When Ga3NPSb [No. 156] is calculated with hybrid DFT (HSE06), the volume of the unit cell is 118.7 Å³ and the number of formula units Z is 1.
We ran DFT (PBEsol) on Cr2GaN [P63/mmc] and found that its volume of the unit cell (Z = 2) is 87.20 Å³.
When ZnIn2Te4 [C2] is calculated with PET-MAD-S 1.6 (machine-learned potential), the volume of the unit cell (Z = 2) is 478.4 Å³.
When CuYTe2 [No. 122] is calculated with DFT (r2SCAN), the volume of the unit cell is 530.6 Å³ and the number of formula units Z is 4.
We ran DFT (r2SCAN) on ZnTiNb2O8 [No. 3] and found that its volume of the unit cell (Z = 1) is 132.5 Å³.
When Mg2In2S3Te2 [No. 164] is calculated with r2SCAN+D3(BJ), the volume of the unit cell (Z = 1) is 234.1 Å³ and the volume per atom is 26.01 Å³.
When GaBr2I [No. 2] is calculated with HSE06+D3, the volume of the unit cell is 309.6 Å³ and the number of formula units Z is 2.
When Ni2FeGaMo2O8 [No. 51] is calculated with r2SCAN+U, the volume of the unit cell (28 atoms) is 309.1 Å³.
We ran DFT (r2SCAN) on Ti3Mn2Fe [No. 123] and found that its volume of the unit cell is 81.42 Å³ and its number of atoms in the cell is 6.
We ran DFT (r2SCAN) on Mg5AlZn2 [No. 38] and found that its volume of the unit cell is 302.5 Å³ and its number of formula units Z is 2.
We ran rev-vdW-DF2 on CaC [No. 12] and found that its volume of the unit cell is 174.4 Å³ and its number of formula units Z is 4.
When Pb2CdSn2S5 [No. 166] is calculated with PET-OMat-S (machine-learned potential), the volume of the unit cell (hexagonal axes) is 748.1 Å³ and the number of formula units Z is 3.
We ran DFT (r2SCAN) on AuZnGa [F-43m] and found that its volume of the unit cell (Z = 4) is 220.4 Å³.
We ran DFT (r2SCAN) on HfS2 [No. 227] and found that its volume of the unit cell (Z = 16) is 1111 Å³ and its volume per atom is 23.15 Å³.
When MoOBrCl3 [P1] is calculated with r2SCAN+rVV10, the volume of the unit cell (Z = 2) is 284.4 Å³.
When BaZrP2 [No. 166] is calculated with r2SCAN+rVV10, the volume of the unit cell (hexagonal axes, 12 atoms) is 296.8 Å³.
When Au2SnBi [P-3m1] is calculated with DFT (r2SCAN), the volume of the unit cell is 196.0 Å³ and the number of formula units Z is 2.
We ran DFT (PBEsol) on AgScSe2 [No. 40] and found that its volume of the unit cell is 849.1 Å³ and its number of atoms in the cell is 32.
When FeRu3Zn2Si2 [I4mm] is calculated with MACE-MPA-0 (machine-learned potential), the volume of the unit cell is 207.7 Å³ and the number of atoms in the cell is 16.
When Cd2HgSeTe2 [No. 5] is calculated with DFT (PBEsol), the volume of the unit cell (Z = 2) is 338.4 Å³.
When HfWO4 [No. 65] is calculated with PET-OMAD-S (machine-learned potential), the volume of the unit cell (Z = 2) is 141.8 Å³.
We ran r2SCAN+rVV10 on CsRbNi18In16Sb4 [No. 160] and found that its volume of the unit cell (hexagonal axes) is 2292 Å³ and its number of formula units Z is 3.
When ZrTiAs2 [No. 164] is calculated with DFT (r2SCAN), the volume of the unit cell is 151.1 Å³ and the number of formula units Z is 2.
When Ra2NiPtO6 [No. 164] is calculated with r2SCAN+U, the volume of the unit cell (Z = 1) is 150.6 Å³.